When NbO-type MoN is calculated with r2SCAN meta-GGA, the plasma frequency is 5.29 eV, the rms Fermi velocity is 5.66 ×10⁵ m/s and the resistivity times mean free path is 10.2 ×10⁻¹⁶ Ω m².

When GaSnIrS2 [Cm] is calculated with r2SCAN meta-GGA, the energy above hull is 76 meV/atom, the cohesive energy is 4.39 eV/atom, the density is 7.41 g/cm³ and the formation energy with spin-orbit coupling is -0.555 eV/atom.

We ran r2SCAN+rVV10 on KZnSb [P$\bar{6}$m2] and found that its electron mass (in the ab plane) is 0.45 m_e and its electron mass (along c) is 0.53 m_e.

We ran rev-vdW-DF2 on ordered Sr$_{0.5}$Ca$_{0.5}$RuSi$_{0.25}$Ge$_{0.75}$ [I4mm] (+2.4% biaxial (001) strain at constant perpendicular cell length) and found that its density of states within about 0.4 eV of the Fermi level is 0.408 states/eV per atom.

When holes in the valence band of BaInGeF [P4/nmm] is calculated with HSE06 + spin-orbit coupling, the Seebeck coefficient at 300 K (doping 1e+21 per cm³) is 23 μV/K.

We ran r2SCAN meta-GGA on ordered SrGa$_{0.75}$Al$_{0.25}$ [Pmm2] (remark: metallic, and in good metals electrons carry most of the heat) and found that its bulk over shear modulus is 1.79, its longitudinal sound speed is 3.79 km/s, its transverse sound speed is 2.14 km/s, its mean sound speed is 2.38 km/s, its Debye temperature is 224 K and its minimum lattice thermal conductivity is 0.45 W/(m K).

When a neutral Ge vacancy in Co2GaGe [Fm-3m] (32-atom cell) is calculated with r2SCAN+rVV10, the density of states within about 0.4 eV of the Fermi level is 0.430 states/eV per atom, the spin polarisation near the Fermi level is 17.13 % and the largest spin moment on one atom is 0.747 μB.

When MnNiIr$_{2}$ [I$\bar{4}$m2] is calculated with r2SCAN + spin-orbit coupling, the magnetic anisotropy energy is 2.8 meV per magnetic atom.

When Ba$_{2}$RuAuN [P4/mmm] is calculated with r2SCAN+rVV10, the nearest neighbours (Ru–N) is 1.89 Å, the nearest neighbours (Ba–N) is 2.85 Å and the nearest neighbours (Ba–Au) is 3.42 Å.

We ran r2SCAN meta-GGA on 211 MAX phase Zr$_{2}$AlC and found that its interband ε2 (0.5 eV) is 25, its interband ε2 (0.75 eV) is 22, its interband ε2 (1 eV) is 21, its interband ε2 (1.25 eV) is 19, its interband ε2 (1.5 eV) is 21 and its interband ε2 (2 eV) is 14.

When SrGeO3 [Pm-3m] is calculated with r2SCAN + spin-orbit coupling, the valence split off energy is 0.019 eV, the valence spin splitting is 0.00 meV, the valence spin splitting coefficient α is 0.00 eV Å, the conduction spin splitting is 0.00 meV and the conduction spin splitting coefficient α is 0.00 eV Å.

We ran r2SCAN meta-GGA on NaMg$_{5}$ [P6/mmm] and found that its energy of formation is 0.11 eV/atom.

When Mg$_{2}$In$_{2}$Bi$_{3}$ [P$\bar{1}$] is calculated with r2SCAN+rVV10, the interband ε2 (3 eV) is 15 and the interband ε2 (5 eV) is 5.5.

When the (10-11) surface of calcite-type GaBO3 [R-3c] (ending in half a plane of Ga over O) is calculated with r2SCAN meta-GGA, the surface energy is 1.39 J/m2.

We ran r2SCAN with HSE06 band edges on the point defect Cl$_{O}$ in cristobalite-type BAsO$_{4}$ and found that its transition level above valence band (+1/-1) is 4.24 eV and its transition level below conduction band (+1/-1) is 2.62 eV.

When the VSi$_{2}$–diamond(111) interface is calculated with r2SCAN with HSE06 band edges (remark: this method failed its lab check), the electron barrier is 4.77 eV and the hole barrier is 0.52 eV.